DFT results

formula, symmetry, theory, result
Bi2F4S, Cmcm, r2SCAN+rVV10, cell volume (28 atoms) 442.4 Å³
FeMnO6Sc2, Fm-3m, PET-OMat-S (machine-learned potential), conventional cell volume (Z = 4) 423.3 Å³
orthorhombic silicon disulfide, Ibam, HSE06+D3, volume of the unit cell 313.3 Å³; number of atoms in the cell 12; volume per atom 26.11 Å³
Ga2S2Te, I4_1md, r2SCAN, unit cell volume (Z = 4) 522.6 Å³
Al2O6SnSr, P4/mmm, PBE, volume of the conventional unit cell 106.5 Å³; number of atoms in the cell 10
Cd3HgO6Zn2, P1, r2SCAN, conventional cell volume 177.5 Å³; number of formula units Z 1
Rh2ScZr, Fm-3m, SevenNet-l3i5 (machine-learned potential), cell volume 280.9 Å³; number of formula units Z 4
Ga8P3As5, Amm2, PBEsol, volume of the unit cell (32 atoms) 692.9 Å³
Nb4Zr, C2/m, r2SCAN+SOC, unit cell volume (Z = 2) 189.1 Å³
Mo2Si6Ti, C222, r2SCAN, conventional cell volume 243.2 Å³; number of formula units Z 2
Ta7Ni, Im-3m, LDA, volume of the unit cell (Z = 2) 260.9 Å³
Fe3Co2PtNi2, Fmmm, PBEsol, unit cell volume 365.9 Å³; number of formula units Z 4
Bi2S2Te, R-3m, r2SCAN+D3, "unit-cell volume (hexagonal axes, Z = 3) 433.6 Å³; volume per atom 28.91 Å³"
Br2C16Pr, Pmma, r2SCAN+rVV10, volume of the unit cell 565.4 Å³; number of formula units Z 2
L12 Pd3Fe, Pm-3m, EAM (force field), volume of the conventional unit cell (Z = 1) 56.13 Å³
Ag2Au2Ga, P4/mbm, r2SCAN, unit cell volume 186.0 Å³; number of atoms in the cell 10